At the r2SCAN meta-GGA level, MgV6P4 (P-6m2) shows a ΔE_hull of 93 meV atom⁻¹, an atomization energy per atom of 4.73 eV atom⁻¹, an electronic DOS g(E_F) of 0.45 per eV per atom, a band-structure Sommerfeld coefficient γ_band of 11.7 mJ/(mol K²) and a density ρ of 4.99 g/cm3. According to r2SCAN meta-GGA, Sn2IrZr6 (P-62m, hexagonal) has a ΔE_hull of 4 meV atom⁻¹, an atomization energy per atom of 5.94 eV atom⁻¹, an electronic DOS g(E_F) of 0.93 per eV per atom, a band-structure Sommerfeld coefficient γ_band of 19.62 mJ/(mol K²), a density ρ of 8.18 g/cm3 and an E_form (SOC) of -0.629 eV atom⁻¹. According to r2SCAN meta-GGA, AlK2F6 (P-3m1, trigonal) has a ΔE_hull of 62 meV atom⁻¹, an atomization energy per atom of 4.26 eV atom⁻¹, an electronic DOS g(E_F) of 0.87 per eV per atom, a band-structure Sommerfeld coefficient γ_band of 18.54 mJ/(mol K²) and a density ρ of 2.95 g/cm3. According to r2SCAN meta-GGA, CaZn2Ga3 (Immm) has a ΔE_hull of 128 meV atom⁻¹, an atomization energy per atom of 2.50 eV atom⁻¹, an electronic DOS g(E_F) of 0.34 per eV per atom, a band-structure Sommerfeld coefficient γ_band of 4.80 mJ/(mol K²) and a density ρ of 5.64 g/cm3. According to r2SCAN meta-GGA, FeCoPt2 (I4/mmm) has a ΔE_hull of 0.0 meV atom⁻¹, an atomization energy per atom of 5.48 eV atom⁻¹, an electronic DOS g(E_F) of 0.43 per eV per atom, a band-structure Sommerfeld coefficient γ_band of 4.08 mJ/(mol K²), a density ρ of 15.35 g/cm3 and an E_form (SOC) of -0.280 eV atom⁻¹. At the r2SCAN meta-GGA level, Cu2PdTi (Pmmn, orthorhombic) shows a ΔE_hull of 33 meV atom⁻¹, an atomization energy per atom of 4.45 eV atom⁻¹, an electronic DOS g(E_F) of 0.59 per eV per atom, a band-structure Sommerfeld coefficient γ_band of 5.56 mJ/(mol K²) and a density ρ of 8.72 g/cm3. At the r2SCAN meta-GGA level, InFeHf2 (P4/mmm, tetragonal) shows a ΔE_hull of 51 meV atom⁻¹, an atomization energy per atom of 5.14 eV atom⁻¹, an electronic DOS g(E_F) of 0.33 per eV per atom, a band-structure Sommerfeld coefficient γ_band of 3.12 mJ/(mol K²), a density ρ of 11.63 g/cm3 and an E_form (SOC) of -0.198 eV atom⁻¹. According to r2SCAN meta-GGA, SnRuNiSc (F-43m, cubic) has a ΔE_hull of 47 meV atom⁻¹, an atomization energy per atom of 5.05 eV atom⁻¹, an electronic DOS g(E_F) of 0.38 per eV per atom, a band-structure Sommerfeld coefficient γ_band of 3.56 mJ/(mol K²), a density ρ of 8.50 g/cm3 and an E_form (SOC) of -0.487 eV atom⁻¹. At the r2SCAN meta-GGA level, Co2NdB2 (I4/mmm, tetragonal) shows a ΔE_hull of 0.0 meV atom⁻¹, an electronic DOS g(E_F) of 0.36 per eV per atom, a band-structure Sommerfeld coefficient γ_band of 4.25 mJ/(mol K²) and a density ρ of 7.45 g/cm3. At the r²SCAN+rVV10 level, FeMnNiSe3 (P21/m, monoclinic) shows a ΔE_hull of 87 meV atom⁻¹, an atomization energy per atom of 4.04 eV atom⁻¹, an electronic DOS g(E_F) of 0.53 per eV per atom, a band-structure Sommerfeld coefficient γ_band of 7.44 mJ/(mol K²) and a density ρ of 5.70 g/cm3. According to r2SCAN meta-GGA, Rh5YP2 (Immm, orthorhombic) has a ΔE_hull of 29 meV atom⁻¹, an atomization energy per atom of 5.68 eV atom⁻¹, an electronic DOS g(E_F) of 0.55 per eV per atom, a band-structure Sommerfeld coefficient γ_band of 10.48 mJ/(mol K²) and a density ρ of 9.11 g/cm3. At the r2SCAN meta-GGA level, CuHf3C (Cmcm, orthorhombic) shows a ΔE_hull of 0.0 meV atom⁻¹, an atomization energy per atom of 6.67 eV atom⁻¹, an electronic DOS g(E_F) of 0.39 per eV per atom, a band-structure Sommerfeld coefficient γ_band of 4.55 mJ/(mol K²), a density ρ of 12.38 g/cm3 and an E_form (SOC) of -0.559 eV atom⁻¹. At the r2SCAN meta-GGA level, Pd2MgYAs2 (P63/mmc, hexagonal) shows a ΔE_hull of 61 meV atom⁻¹, an atomization energy per atom of 4.23 eV atom⁻¹, an electronic DOS g(E_F) of 0.23 per eV per atom, a band-structure Sommerfeld coefficient γ_band of 3.24 mJ/(mol K²) and a density ρ of 7.22 g/cm3. At the r2SCAN meta-GGA level, IrPdPt (P3m1) shows a ΔE_hull of 94 meV atom⁻¹, an atomization energy per atom of 5.57 eV atom⁻¹, an electronic DOS g(E_F) of 1.52 per eV per atom, a band-structure Sommerfeld coefficient γ_band of 10.77 mJ/(mol K²), a density ρ of 18.54 g/cm3 and an E_form (SOC) of 0.055 eV atom⁻¹. According to r²SCAN+rVV10, In8SnBi6 (R-3) has a ΔE_hull of 78 meV atom⁻¹, an atomization energy per atom of 2.62 eV atom⁻¹, an electronic DOS g(E_F) of 0.43 per eV per atom, a band-structure Sommerfeld coefficient γ_band of 15.3 mJ/(mol K²), a density ρ of 8.11 g/cm3 and an E_form (SOC) of 0.060 eV atom⁻¹. According to r2SCAN meta-GGA, half-Heusler FeTiSb has a ΔE_hull of 22 meV atom⁻¹, an atomization energy per atom of 4.32 eV atom⁻¹, an electronic DOS g(E_F) of 0.40 per eV per atom, a band-structure Sommerfeld coefficient γ_band of 2.85 mJ/(mol K²), a density ρ of 6.94 g/cm3 and an E_form (SOC) of -0.354 eV atom⁻¹. At the r2SCAN meta-GGA level, tetragonal Mn2Sb (P4/nmm) shows a ΔE_hull of 0.0 meV atom⁻¹, an atomization energy per atom of 3.17 eV atom⁻¹, an electronic DOS g(E_F) of 0.53 per eV per atom, a band-structure Sommerfeld coefficient γ_band of 3.75 mJ/(mol K²), a density ρ of 6.80 g/cm3 and an E_form (SOC) of -0.168 eV atom⁻¹. Experimentally, it has a density of 7 g/cm³ and a formation enthalpy of -7.8 kcal/mol (298 K). At the r2SCAN meta-GGA level, InRhMg6 (R-3m, rhombohedral) shows a ΔE_hull of 64 meV atom⁻¹, an atomization energy per atom of 2.45 eV atom⁻¹, an electronic DOS g(E_F) of 0.35 per eV per atom, a band-structure Sommerfeld coefficient γ_band of 6.56 mJ/(mol K²) and a density ρ of 3.90 g/cm3. At the r2SCAN meta-GGA level, ZnRu5Y6 (Immm, orthorhombic) shows a ΔE_hull of 5 meV atom⁻¹, an atomization energy per atom of 5.15 eV atom⁻¹, an electronic DOS g(E_F) of 0.49 per eV per atom, a band-structure Sommerfeld coefficient γ_band of 13.8 mJ/(mol K²) and a density ρ of 7.66 g/cm3. At the r2SCAN meta-GGA level, CuIrZr4 (I422, tetragonal) shows a ΔE_hull of 20 meV atom⁻¹, an atomization energy per atom of 6.06 eV atom⁻¹, an electronic DOS g(E_F) of 1.04 per eV per atom, a band-structure Sommerfeld coefficient γ_band of 14.76 mJ/(mol K²), a density ρ of 8.82 g/cm3 and an E_form (SOC) of -0.427 eV atom⁻¹. At the r²SCAN+rVV10 level, Bi2Sn3In4 (C2/m, monoclinic) shows a ΔE_hull of 81 meV atom⁻¹, an atomization energy per atom of 2.83 eV atom⁻¹, an electronic DOS g(E_F) of 0.48 per eV per atom, a band-structure Sommerfeld coefficient γ_band of 10.17 mJ/(mol K²), a density ρ of 7.97 g/cm3 and an E_form (SOC) of 0.062 eV atom⁻¹. According to r2SCAN meta-GGA, ZnIr6Zr5 (Immm, orthorhombic) has a ΔE_hull of 79 meV atom⁻¹, an atomization energy per atom of 6.88 eV atom⁻¹, an electronic DOS g(E_F) of 0.58 per eV per atom, a band-structure Sommerfeld coefficient γ_band of 16.4 mJ/(mol K²), a density ρ of 13.61 g/cm3 and an E_form (SOC) of -0.811 eV atom⁻¹. According to r2SCAN meta-GGA, LiCeIrH6 (F-43m) has a ΔE_hull of 35 meV atom⁻¹, an atomization energy per atom of 3.51 eV atom⁻¹, an electronic DOS g(E_F) of 0.33 per eV per atom, a band-structure Sommerfeld coefficient γ_band of 7.11 mJ/(mol K²), a density ρ of 6.16 g/cm3 and an E_form (SOC) of -0.543 eV atom⁻¹. At the r2SCAN meta-GGA level, InIr2Y2 (Immm, orthorhombic) shows a ΔE_hull of 0.0 meV atom⁻¹, an atomization energy per atom of 5.83 eV atom⁻¹, an electronic DOS g(E_F) of 0.67 per eV per atom, a band-structure Sommerfeld coefficient γ_band of 7.90 mJ/(mol K²), a density ρ of 10.46 g/cm3 and an E_form (SOC) of -0.840 eV atom⁻¹. At the r2SCAN meta-GGA level, Ga3PdNb12 (Pmmm, orthorhombic) shows a ΔE_hull of 39 meV atom⁻¹, an atomization energy per atom of 5.84 eV atom⁻¹, an electronic DOS g(E_F) of 1.29 per eV per atom, a band-structure Sommerfeld coefficient γ_band of 48.8 mJ/(mol K²) and a density ρ of 8.62 g/cm3. At the r2SCAN meta-GGA level, Y2CuAuSi2 (P-6m2) shows a ΔE_hull of 16 meV atom⁻¹, an atomization energy per atom of 4.96 eV atom⁻¹, an electronic DOS g(E_F) of 0.44 per eV per atom, a band-structure Sommerfeld coefficient γ_band of 6.30 mJ/(mol K²), a density ρ of 6.93 g/cm3 and an E_form (SOC) of -0.829 eV atom⁻¹. According to r2SCAN meta-GGA, Pd6RhTa (I4/mmm, tetragonal) has a ΔE_hull of 30 meV atom⁻¹, an atomization energy per atom of 5.08 eV atom⁻¹, an electronic DOS g(E_F) of 0.72 per eV per atom, a band-structure Sommerfeld coefficient γ_band of 13.68 mJ/(mol K²), a density ρ of 12.81 g/cm3 and an E_form (SOC) of -0.327 eV atom⁻¹. According to r2SCAN meta-GGA, Co3Y2Si (P63/mmc, hexagonal) has a ΔE_hull of 88 meV atom⁻¹, an atomization energy per atom of 4.85 eV atom⁻¹, an electronic DOS g(E_F) of 0.51 per eV per atom, a band-structure Sommerfeld coefficient γ_band of 7.26 mJ/(mol K²) and a density ρ of 6.63 g/cm3. At the r2SCAN meta-GGA level, NbZnSr2O6 (R-3, rhombohedral) shows a ΔE_hull of 69 meV atom⁻¹, an atomization energy per atom of 5.51 eV atom⁻¹, an electronic DOS g(E_F) of 0.29 per eV per atom, a band-structure Sommerfeld coefficient γ_band of 6.8 mJ/(mol K²) and a density ρ of 5.68 g/cm3. According to r2SCAN meta-GGA, SnNb (P213, cubic) has a ΔE_hull of 57 meV atom⁻¹, an atomization energy per atom of 4.96 eV atom⁻¹, an electronic DOS g(E_F) of 0.41 per eV per atom, a band-structure Sommerfeld coefficient γ_band of 1.92 mJ/(mol K²), a density ρ of 8.70 g/cm3 and an E_form (SOC) of -0.113 eV atom⁻¹. According to r2SCAN meta-GGA, La2NiPt (Amm2) has a ΔE_hull of 8 meV atom⁻¹, an atomization energy per atom of 5.31 eV atom⁻¹, an electronic DOS g(E_F) of 0.76 per eV per atom, a band-structure Sommerfeld coefficient γ_band of 7.12 mJ/(mol K²), a density ρ of 9.13 g/cm3 and an E_form (SOC) of -0.748 eV atom⁻¹. At the r2SCAN meta-GGA level, Rh3Ru3V2 (Pmmm, orthorhombic) shows a ΔE_hull of 47 meV atom⁻¹, an atomization energy per atom of 5.83 eV atom⁻¹, an electronic DOS g(E_F) of 0.90 per eV per atom, a band-structure Sommerfeld coefficient γ_band of 16.96 mJ/(mol K²) and a density ρ of 11.03 g/cm3.